## Pr2BC2 (No. 12)
r²SCAN results
ρ(300 K) for 8 nm × 8 nm wire from r2SCAN: 28.4 μΩ-cm

## Zr3Co2Ga4 (No. 12)
r²SCAN results
ρλ product along the least favorable axis: 43.0 ×10⁻¹⁶ Ω m²

## TlInPaCl6 (No. 163)
r2SCAN+rVV10 shifted to the HSE06 gap results
lowest photon energy with direct absorption coefficient α_dir ≥ 1 μm⁻¹: 4.69 eV
calculated energy difference ΔE (absorption onset minus band gap): 1.31 eV
lowest photon energy with direct absorption coefficient α_dir ≥ 10 μm⁻¹: 5.58 eV
direct-transition absorption coefficient α(589 nm): 0.00 per μm
ideal solar cell efficiency for a 0.5 μm thick absorber with direct absorption only: 0.2 %

## strontium metasilicate (SrSiO3) (No. 2), N_O, 2i site at (0.44, 0.69, 0.86)
r2SCAN with HSE06 band edges results
number of unpaired electrons in the +1 charge state: 0.00
number of unpaired electrons in the 0 charge state: 1
number of unpaired electrons in the -1 charge state: 0.00

## SnSiS3 (No. 14)
r2SCAN+rVV10 results
single-axis rms displacement u_rms (Sn, 0 K): 0.048 Å
single-axis rms displacement u_rms (Si, 0 K): 0.050 Å
single-axis rms displacement u_rms (S, 0 K): 0.056 Å

## MoTe2 (Cmce)
r2SCAN+rVV10 results
effective mass of holes in the a direction: 1.3 m_e
effective hole mass parallel to b: 1.4 m_e
hole effective mass along c: 1.8 m_e

## C18H12Fe2O7S (No. 2), 57Fe Mössbauer parameters
r2SCAN+rVV10 results
average isomer shift relative to α-Fe: -0.10 mm/s

## CuAl2-type dimolybdenum boride
r2SCAN+rVV10 results
density of states within about 0.4 eV of the Fermi energy: 0.603 states/eV per atom

## Li7Cu2N3 (R-3m)
r²SCAN results
EFG tensor eigenvalue Vzz for Cu: -10.9 ×10²¹ V/m²
Cu-site field-gradient asymmetry parameter: 0.00
Cu NQCC (absolute value): 58.2 MHz
maximum copper nuclear quadrupole resonance (NQR) frequency: 29.1 MHz

## C11H9FN2O5 (P-1)
r2SCAN+rVV10 results
average Bader volume of C: 8.5 Å^3
average Bader volume of H: 4.5 Å^3
average Bader volume of O: 16.8 Å^3
average Bader volume of N: 13.0 Å^3
average Bader volume of F: 15.9 Å^3

## R3m GeTe(11-20) on Fm-3m MgO(100)
r2SCAN+rVV10 with HSE06 band edges results
valence band offset ΔEv (positive if lower in MgO): 1.71 eV
conduction band offset ΔEc (positive if lower in MgO): -4.28 eV

## Pa2O2Se2S (No. 166)
r2SCAN+rVV10 results
calculated electronic band gap: 0.72 eV

## ordered Cs0.5Rb0.5PbAs (No. 156)
r2SCAN+rVV10 results
in-plane (ab) electron effective mass: 0.26 m_e
me*[001]: 0.65 m_e

## VMo2B2 (Cmmm)
r²SCAN results
reflectivity for light of wavelength 450 nm: 50 %
reflectivity for light of wavelength 550 nm: 50 %
reflectivity for light of wavelength 633 nm: 55 %
reflectivity for light of wavelength 650 nm: 56 %

## BaPtGa2 (No. 63)
r²SCAN results
EFG tensor eigenvalue Vzz for Ba: -14.0 ×10²¹ V/m²
Ba-site field-gradient asymmetry parameter: 0.93
Ba NQCC (absolute value): 79.9 MHz
maximum barium nuclear quadrupole resonance (NQR) frequency: 45.3 MHz
EFG tensor eigenvalue Vzz for Ga: 6.87 ×10²¹ V/m²
Ga-site field-gradient asymmetry parameter: 0.06

## PtAu (R-3m)
r²SCAN results
5d orbital population per Pt atom (occupied states): 9.1
normalized first moment of the occupied Pt 5d projected density of states about EF: -2.76 eV
5d orbital population per Au atom (occupied states): 9.7
normalized first moment of the occupied Au 5d projected density of states about EF: -4.15 eV

## monoclinic tungsten trioxide (No. 14), Nb_W
r2SCAN, against HSE06's band edges results
donor level below the CBM: 1.88 eV
energy separation between the deepest defect level and the nearest band edge: 1.02 eV
depth of the impurity acceptor level above the top of the valence band: 1.02 eV

## GaScInN3 (No. 44)
GGA-PBEsol results
hole eff. mass (directional harmonic avg.): 0.461 m_e

## RaSnO3 (No. 221)
HSE results
cell volume per atom: 14.5 Å³ per atom

## calcium metagermanate (CaGeO3) (No. 15)
r2SCAN shifted to the HSE06 gap results
refractive index at 39° from [001] at a wavelength of 589 nm: 1.75
real part of the refractive index for E ∥ b at 589 nm: 1.76
refractive index for 589 nm light polarised at an angle of 51° to the a-axis: 1.78

## Sr3Ni4As4 (No. 71)
r²SCAN results
Fermi-level DOS projected onto Sr 4d orbitals (per eV per Sr atom): 0.29
Fermi-level DOS projected onto Ni 3d orbitals (per eV per Ni atom): 0.88
Fermi-level DOS projected onto As 4s orbitals (per eV per As atom): 0.036
Fermi-level DOS projected onto As 4p orbitals (per eV per As atom): 0.46

## Ag2SiTe2Se (No. 36)
r2SCAN+rVV10 results
magnetic moment per atom: 0.00 Bohr magnetons per atom

## half-Heusler TiNiSn (F-43m)
HSE06 with spin–orbit coupling results
thermopower S (undoped, T = 300 K): -385 uV/K
thermopower S (undoped, T = 600 K): -174 uV/K
thermopower S (undoped, T = 900 K): -111 uV/K

## MgBi2O6 (P42/mnm), (001) surface, 19.6 Å film
MVS results
surface ionization potential: 6.98 eV